| Crystal | Space group | Method | Remark | Energy relative to the I-4m2 ordering [meV/atom] |
|---|---|---|---|---|
| CaFeIrGe2 | C2 | HSE | doubtful: it includes the strain energy of another functional's geometry | -18.92 |